| Crystal | Symmetry | Case | Theory | Result |
|---|---|---|---|---|
| Ca8Sr3Ba3 | P-1 | neutral strontium on the calcium site (next to 4 Ba, 6 Ca and 2 Sr), 28 atoms/cell | r2SCAN meta-GGA | density of states within about 0.4 eV of the Fermi level 1.266 states/eV per atom |
| NaAuGe | Imm2 | neutral Ge vacancy, 24-atom cell | HSE12 | density of states within about 0.4 eV of the Fermi level 0.237 states/eV per atom |
| PbZr2C MAX phase | - | neutral zirconium on the lead site, 32 atoms/cell | DFT-LDA | density of states within about 0.4 eV of the Fermi level 0.509 states/eV per atom |
| Co2CuFeLa4Ge8 | Cm | at 7.5 gigapascals | DFT-LDA | density of states within about 0.4 eV of the Fermi level 0.559 states/eV per atom |
| InRu4Nb3 | R-3m | - | r2SCAN meta-GGA | density of states within about 0.4 eV of the Fermi level 0.980 states/eV per atom |
| SnPd5P | P4/mmm | indium substitutional on tin, site fraction 1/4 | optB88-vdW | density of states within about 0.4 eV of the Fermi level 0.360 states/eV per atom |
| InNiPdMg | F-43m | copper substitutional on palladium, doped with 12.5% copper | DFT-LDA | density of states within about 0.4 eV of the Fermi level 0.489 states/eV per atom |
| In8C4S2TeSe | Imm2 | - | HSE06 hybrid DFT | density of states within about 0.4 eV of the Fermi level 0.148 states/eV per atom |
| TaMg3O4 | Cmmm | - | TASK | density of states within about 0.4 eV of the Fermi level 0.281 states/eV per atom |
| Hf2Zr2C | P4/mmm | 3 + 3 superlattice | vdW-DF-cx | density of states within about 0.4 eV of the Fermi level 1.122 states/eV per atom |
| CoSi4 | P3121 | iron substitutional on cobalt, site fraction 1/6 | r2SCAN meta-GGA | density of states within about 0.4 eV of the Fermi level 0.207 states/eV per atom |
| NbSeS | P3m1 | (3,3) superlattice | vdW-DF | density of states within about 0.4 eV of the Fermi level 0.560 states/eV per atom |
| Ag3O | P-31m | - | optB88-vdW | density of states within about 0.4 eV of the Fermi level 0.228 states/eV per atom |
| CoRhW2 | P4/mmm | - | r2SCAN+rVV10 | density of states within about 0.4 eV of the Fermi level 0.623 states/eV per atom |
| Sn3Gd | P4/mmm | -0.5% uniaxial strain parallel to [110] | MS0 | density of states within about 0.4 eV of the Fermi level 0.502 states/eV per atom; largest spin moment on one atom 6.920 μB |
| AlPd2ScSr | I-4m2 | - | GGA-PBEsol | density of states within about 0.4 eV of the Fermi level 0.707 states/eV per atom |